Calculated properties

* Mn2Ga5 [P4/mbm]: r2SCAN unit cell volume 207.9 Å³, number of formula units Z 2, volume per atom 14.85 Å³
* HfW2SiC4 [P3m1]: HSE12 unit cell volume (8 atoms) 103.0 Å³
* TaCoW2 [F-43m]: SevenNet-0 (machine-learned potential) (remark: not the ground state) unit cell volume (16 atoms) 244.8 Å³, volume per atom 15.30 Å³
* Cs4Ag2F13 [Cmmm]: r2SCAN unit-cell volume (Z = 2) 749.7 Å³
* GaB3PAs3 [Cm]: SCAN+rVV10 conventional cell volume 240.1 Å³, number of atoms in the cell 16, volume per atom 15.01 Å³
* LaCd2 [Imma]: r2SCAN unit cell volume (12 atoms) 329.0 Å³, volume per atom 27.42 Å³
* TaCrN2 [P-6]: PET-OMat-S (machine-learned potential) volume of the unit cell (12 atoms) 123.4 Å³
* LiSi2N3 [Cmc2_1]: LDA unit-cell volume (Z = 4) 227.3 Å³
* Pb2SnMgTe4 [C2/m]: PBEsol unit cell volume 495.4 Å³, number of atoms in the cell 16, volume per atom 30.96 Å³
* Ba2SrTeO6 [Fm-3m]: r2SCAN unit cell volume (40 atoms) 637.2 Å³
* Cu4Au4In [I4/m]: r2SCAN conventional cell volume (Z = 2) 280.3 Å³, volume per atom 15.57 Å³
* YbGa2P2 [P-3m1]: mBEEF conventional cell volume 98.41 Å³, number of atoms in the cell 5
* Nb3Co2PdSi3 [P3m1]: PBEsol unit cell volume (Z = 1) 140.3 Å³
* RbAgB2F8 [Amm2]: r2SCAN cell volume V 376.1 Å³, number of atoms in the cell 24
* VO2 [I4/m]: PET-OMat-S (machine-learned potential) (remark: doubtful: it relaxed to a cell whose proportions differ from the given one's by over 8%) cell volume 303.7 Å³, number of formula units Z 8, volume per atom 12.65 Å³
* ordered TiMoS2.5Te1.5 [P3m1]: rVV10 unit cell volume 263.5 Å³, number of atoms in the cell 12